DFT results

[an independent-particle absorption spectrum (r2SCAN+rVV10, shifted to HSE06's gap)] HgGa2Se2 in P-6m2: birefringence at 589 nm = 0.149, refractive index at 589 nm = 3.10, calculated height of the onset of absorption above the band gap = 0.28 eV
[an independent-particle absorption spectrum (r2SCAN+rVV10, shifted to HSE06's gap)] indium monotelluride in R3m: birefringence at 589 nm = 0.079, refractive index at 589 nm = 3.48, calculated height of the onset of absorption above the band gap = 0.25 eV